Computed values

According to SevenNet-l3i5 (machine-learned potential), NbNi3 (P6_3/mmc) has a GH of 40.33 GPa, a Young's modulus E in the Hill approximation of 113.5 GPa, an elastic stiffness coefficient c11 of 262.6 GPa, an elastic stiffness coefficient c12 of 197.8 GPa, an elastic stiffness coefficient c13 of 158.6 GPa and an elastic stiffness coefficient c33 of 288.9 GPa.
According to DFT (LDA), C14H14N4O4 (P-1) (at a pressure of 4 GPa) (remark: doubtful) has a hole eff. mass (directional harmonic avg.) of 6.085 mₑ.
According to DFT (r2SCAN), Ga2In2Sn (P4/mbm) has a Vzz at the In nucleus of 5.68 ×10²¹ V/m², an EFG asymmetry (In) of 0.40, an absolute value of the nuclear quadrupole coupling constant of indium of 106 MHz, a highest nuclear quadrupole resonance frequency of indium of 17.4 MHz, a Vzz at the Ga nucleus of -3.33 ×10²¹ V/m² and an EFG asymmetry (Ga) of 0.27.
According to r2SCAN+rVV10, sulvanite-type copper tantalum selenide (P-43m) has a calculated density of 6.46 g/cm3, a formation energy ΔEcp relative to the most competing phases of -70 meV/atom and an energy of cohesion of 4.49 eV per atom.
At the DFT (LDA) level, AsLaRh2Sb(100) surface (P4/nmm) (4.4 Å thin film) shows a WF of 4.1 eV.
According to DFT (r2SCAN), Ag5F2Se2 (C2/m) has a density of states at the Fermi level of 0.14 per eV per atom.
According to r2SCAN+rVV10, Ag3Br7Re (Cm) has an effective mass mn* for electrons 8° away from the a axis of 1.4 mₑ, an electron effective mass me* along the b direction of 3.4 mₑ and an effective electron mass at 8° to the ab-plane normal of 5.9 mₑ.
According to r2SCAN+rVV10, Mg2MnTe3 (Cc) has a C46 of -4.8 GPa.
At the r2SCAN+rVV10 level, CuGaSeTe (I2_12_12_1) shows an average Bader volume of Cu of 16.0 Å^3, an average Bader volume of Ga of 16.4 Å^3, an average Bader volume of Te of 35.1 Å^3 and an average Bader volume of Se of 29.2 Å^3.
According to PET-MAD-S 1.6 (machine-learned potential), a neutral Au-on-Zn antisite in RuAuZn2 (P4/mmm) (32-atom cell, from the pure elements) has an E_form of 1.5 eV.
According to r2SCAN+rVV10, Cs2MnS4Zr (Fddd) has an E_hull of 83 meV/atom, an energy of cohesion of 4.45 eV per atom and a calculated density of 3.41 g/cm3.
According to r2SCAN+rVV10, C6H5NO2S3 (P21/c) has a Vzz at the N nucleus of -7.66 ×10²¹ V/m², an EFG asymmetry (N) of 0.17, an absolute value of the nuclear quadrupole coupling constant of nitrogen of 3.79 MHz and a highest nuclear quadrupole resonance frequency of nitrogen of 3.00 MHz.